Ni₂PtCu (space group I-4m2, No. 119) by r²SCAN+SOC → platinum orbital moment m_orb for S ∥ a 0.093 μ_B
AlSnIrO₆ (space group P-31c, No. 163) by r²SCAN+SOC → orbital moment μ_L of Ir for spins parallel to the c axis 0.151 μ_B, Ir orbital moment for magnetization along [1 −1 0] 0.212 μ_B
V₂Cr₂Al (space group R-3m, No. 166) by r²SCAN+SOC → orbital moment μ_L of V for spins parallel to the c axis -0.015 μ_B, vanadium orbital moment m_orb for S ∥ a -0.022 μ_B
Y₃Co₇Ni₂ (space group R-3m, No. 166) by r²SCAN+SOC → orbital moment μ_L of Ni for spins parallel to the c axis 0.045 μ_B, nickel orbital moment m_orb for S ∥ a 0.042 μ_B
MgNiRh₄In₂ (space group P4/mmm, No. 123) by r²SCAN+SOC → orbital moment μ_L of Ni for spins parallel to the c axis 0.096 μ_B, nickel orbital moment m_orb for S ∥ a 0.096 μ_B
Rb2Eu2BiSb (space group P4mm) by r²SCAN+SOC → orbital moment μ_L of Eu for spins parallel to the c axis -0.070 μ_B
BaCo(PO₄)₂ (space group R-3, No. 148) by r²SCAN+SOC → Co orbital magnetic moment (spin quantization axis along [0.04 1 0.51]) 0.019 μ_B, Co orbital magnetic moment (spin quantization axis along [−0.56 1 −0.10]) 0.042 μ_B
CoRuIr₃ (space group C2/m, No. 12) by r²SCAN+SOC → μ_orb of Ru (spins ∥ b) -0.003 μ_B
FeIr2Zn (space group C2/m) by r²SCAN+SOC → μ_orb of Fe (spins ∥ b) 0.086 μ_B